First-principles data

CuAu4Ga2 (R-3m); DFT (r2SCAN); closest Au–Ga contact distance 2.60 Å; closest Cu–Au contact distance 2.70 Å
Ag3Sc(PO4)2 (No. 12); DFT (r2SCAN); O 2p orbital occupancy per atom 5.0; occupied O 2p band center relative to the valence band maximum -3.70 eV
LaZr4S8 (No. 166); DFT (r2SCAN); shear modulus G 36.5 GPa; modulus of elasticity in tension 90.3 GPa; Poisson ratio (ν) 0.24; ρ_calc 4.00 g/cm^3; bulk modulus −V(∂P/∂V) 55.1 GPa; A_U 0.93
Nb2SeF14 (No. 14); r2SCAN+rVV10; ρ_calc 3.37 g/cm^3; energy above the convex hull of competing phases 6 meV/atom; cohesive energy per atom 4.60 eV atom⁻¹
ordered Cs0.5K0.5Cl (No. 166); r2SCAN+rVV10; energy above the convex hull 31 meV/atom; cohesive energy per atom 3.36 eV atom⁻¹; ρ_calc 2.84 g/cm^3
alpha-aluminum fluoride, (01-12) surface; DFT (r2SCAN); surface energy per unit area 1.1 J m-2
Co3Ru (No. 187), 300 K; DFT (r2SCAN) (remark: metallic, and in good metals electrons carry most of the heat; the lattice part leaves out scattering by electrons, so may be too high); κ_e at 300 K (Wiedemann–Franz, PBEsol) 46 W/mK; lattice thermal conductivity along the a axis 9.4 W/mK; lattice thermal conductivity along the b axis 9.4 W/mK; lattice thermal conductivity along the c axis 6.3 W/mK
Nb2Ni (No. 140); MACE-MPA-0 (machine-learned potential); lowest ω_opt(Γ) (< 0 if imaginary) 109.8 cm⁻¹
AlCr2TiN4 (No. 156); DFT (r2SCAN) (remark: the magnetic order is undecided); max. atomic moment 2.57 μB; saturation magnetisation μ_0M_s 0.00 T; absolute DOS spin polarization at E_F 0.00 %; energetic preference for ferromagnetism over the lowest-lying alternative ordering -121 meV per magnetic atom
DyPS4 (No. 142), interstitial H atom; hybrid DFT (HSE06) (remark: 4f levels left out); charge-state transition level (1+/1−) referenced to the VBM 2.17 eV; charge-state transition level (1+/1−) under the CBM 1.04 eV
ScTlPo2 (No. 166); r2SCAN+rVV10; formation energy from the elements -0.8 eV atom⁻¹
V4Co2Ir3 (No. 12); DFT (r2SCAN); 3d-projected local density of states at the Fermi level per eV per vanadium atom 1.00; 3d-projected local density of states at the Fermi level per eV per cobalt atom 0.73; 5d-projected local density of states at the Fermi level per eV per iridium atom 0.39
BaSrZnIn (No. 216); DFT (r2SCAN); 5d-projected local density of states at the Fermi level per eV per barium atom 0.74; 4d-projected local density of states at the Fermi level per eV per strontium atom 0.55; 3d-projected local density of states at the Fermi level per eV per zinc atom 0.007; 5s-projected local density of states at the Fermi level per eV per indium atom 0.030; 5p-projected local density of states at the Fermi level per eV per indium atom 1.79
SrCd2In (No. 38), (001) surface; DFT (r2SCAN); surface energy per unit area 0.6 J m-2
m-hafnium oxide, complex of O-site S and Hf-site Ba; DFT (r2SCAN); E_b for Ba_{Hf}[2−] + S_{O}[2+] -> (Ba_{Hf}–S_{O})[0] (positive if bound) 2.10 eV; E_b for Ba_{Hf}[2−] + S_{O}[0] -> (Ba_{Hf}–S_{O})[2−] (positive if bound) 0.62 eV
KCeF5 (No. 71); DFT (r2SCAN); closest Ce–F contact distance 2.10 Å; closest K–F contact distance 2.59 Å
Th3P4 (I-43d), at 600 K; DFT (r2SCAN); phononic part of the thermal conductivity 2.2 W/mK; isotopically pure lattice thermal conductivity 2.2 W/mK; polycrystalline lattice thermal conductivity (100 nm grain size) 1.7 W/mK; lattice heat diffusivity 1.3 mm²/s; isochoric heat capacity Cv 1.74 MJ/(m³ K); heat-capacity-weighted anharmonic phonon linewidth as a percentage of frequency 2.4
Ti6PdGe (No. 200); DFT (r2SCAN); electric field gradient V_zz at Ti -3.58 ×10²¹ V/m²; Ti quadrupolar asymmetry parameter η_Q 0.69; Ti quadrupolar coupling magnitude 21.4 MHz; highest Ti NQR frequency 4.35 MHz; electric field gradient V_zz at Pd 0.00 ×10²¹ V/m²; electric field gradient V_zz at Ge 0.00 ×10²¹ V/m²
BaBi2B4O10 (No. 14), O-site F, atomic position 4e: 0.44, 0.12, 0.41; r2SCAN with HSE06 band edges; photoluminescence linewidth at 300 K for recombination of a valence-band hole with the defect in charge state 0 0.64 eV
Mg2AgIn (No. 123); DFT (r2SCAN); CIELAB lightness L* 92; CIE a* -1; CIE 1976 b* coordinate 0.00; chroma in the CIE L*a*b* colour space 1
ThIn (Pbcm); DFT (r2SCAN); abs. cross section per particle volume (small sphere in water, 400–700 nm) 16 μm²/μm³; abs. cross section per particle volume (small sphere in water, 700–1350 nm) 3.9 μm²/μm³
Sc3As2S (P-3m1), +1.2% biaxial strain in the (0001) plane; MS0; mean atomic volume 20 Å³/atom
Ca2OsIO6 (C2/m); DFT (r2SCAN); electric field gradient V_zz at Ca -3.11 ×10²¹ V/m²; Ca quadrupolar asymmetry parameter η_Q 0.38; Ca quadrupolar coupling magnitude 3.07 MHz; highest Ca NQR frequency 0.649 MHz; electric field gradient V_zz at I 165 ×10²¹ V/m²; I quadrupolar asymmetry parameter η_Q 0.10
Bi3TaO7 (No. 2), electrons; HSE06 + spin-orbit coupling; 300 K Seebeck coefficient when doped to 1e+18 carriers per cubic centimeter -695 μV/K; 300 K Seebeck coefficient when doped to 1e+19 carriers per cubic centimeter -497 μV/K; 300 K Seebeck coefficient when doped to 1e+20 carriers per cubic centimeter -300 μV/K; 300 K Seebeck coefficient when doped to 1e+21 carriers per cubic centimeter -108 μV/K
CaNi3ZnC (No. 191); DFT (r2SCAN); closest Ni–C contact distance 1.94 Å; closest Ni–Zn contact distance 2.53 Å; closest Ca–Ni contact distance 2.86 Å; closest Ca–Zn contact distance 2.97 Å
Li16Ta2ON8 (No. 148); DFT (r2SCAN); shear modulus G 68.1 GPa; modulus of elasticity in tension 162 GPa; Poisson ratio (ν) 0.19; ρ_calc 3.87 g/cm^3; bulk modulus −V(∂P/∂V) 87.4 GPa; A_U 0.59
C13H7Cl3O3 (No. 2); r2SCAN+rVV10; electron band mass 5.40 m_0
ordered In0.25Al0.75P (No. 38), at 3 GPa; DFT (PBEsol); calculated band gap E_g 1.2 eV
Ba2AgAu3Zn4 (No. 115); DFT (r2SCAN); C11 92.7 GPa; C12 39.7 GPa; C13 56.8 GPa; C33 74.1 GPa; C44 20.6 GPa; C66 4.7 GPa
Mg3HgCl8 (R-3m); r2SCAN+rVV10; calculated band gap E_g 2.9 eV
CoPdF6 (No. 148); r2SCAN+U; effective density of states for holes at T = 300 K 1.6e+21 cm^-3; separation of the two highest valence bands in the VBM spin channel 0.00 eV; splitting between the highest spin-up and highest spin-down valence states 0.62 eV
Ti8Pt3Ag (No. 123); DFT (r2SCAN); imaginary part of the interband dielectric function at 3 eV 12; imaginary part of the interband dielectric function at 5 eV 11